Calculated properties

With DFT (r2SCAN), we obtain for KZn(BH4)Cl2 (P21/m) a ∂E_g/∂p of 87.7 meV/GPa, a calculated volume deformation potential of the band gap a_V of -0.80 eV, a calculated volume deformation potential of the minimum direct band gap of -0.86 eV and a modulus of hydrostatic compression of 9.2 GPa.
Calculations on Si on Ga's site in CaGaO(BO3) (Ccc2) (in the growth that favours it most) with r²SCAN with HSE06 band edges yield a defect formation energy with E_F halfway between the VBM and CBM of -0.49 eV.
Calculations on IrPdSb4 (P21/c) with DFT (r2SCAN) yield an unscreened plasma frequency of 3.01 eV, a Fermi velocity v_F (rms) of 3.93 ×10⁵ m/s, a resistivity–mean free path product (ρλ) of 23.9 ×10⁻¹⁶ Ω m², a minimum unscreened plasma frequency of 2.71 eV, a maximum plasma energy ħω_p of 3.31 eV and a ρλ product along the best axis of 21.6 ×10⁻¹⁶ Ω m².
Calculations on Sc3CuC4 (Immm) with DFT (r2SCAN) yield an electric field gradient (EFG) V_zz at copper nuclei of 2.58 ×10²¹ V/m², a Cu-site field-gradient asymmetry parameter of 0.58, an abs(C_Q) for Cu of 13.7 MHz, a highest nuclear quadrupole resonance frequency of copper of 7.24 MHz, an electric field gradient (EFG) V_zz at carbon nuclei of -1.85 ×10²¹ V/m² and a C-site field-gradient asymmetry parameter of 0.32.
Calculations on FrTaN2 (I-42d) with DFT (r2SCAN) yield a minimum Ta–N interatomic distance of 1.93 Å and a minimum Fr–N interatomic distance of 3.63 Å.
Calculations on LuNiBC (P4/nmm) with DFT (r2SCAN) (remark: metallic, and in good metals electrons carry most of the heat) yield a bulk modulus divided by modulus of rigidity of 1.69, a longitudinal elastic wave velocity (v_l) of 5.83 km s⁻¹, a transverse sound velocity of 3.35 km s⁻¹, a v_m of 3.73 km s⁻¹, a Debye temp. of 493 K and a minimum lattice thermal conductivity κ_min of 1.4 W m⁻¹ K⁻¹.
With DFT (r2SCAN), we obtain for Ba5Zn4Al (P4/mmm) (remark: metallic, and in good metals electrons carry most of the heat) a bulk modulus divided by modulus of rigidity of 1.44, a longitudinal elastic wave velocity (v_l) of 3.09 km s⁻¹, a transverse sound velocity of 1.85 km s⁻¹, a v_m of 2.05 km s⁻¹, a Debye temp. of 188 K and a minimum lattice thermal conductivity κ_min of 0.36 W m⁻¹ K⁻¹.
With DFT (r2SCAN), we obtain for TiMn15Ni16 (Fm-3m) a modulus of elasticity in shear of 61 GPa and a tensile modulus of 162 GPa.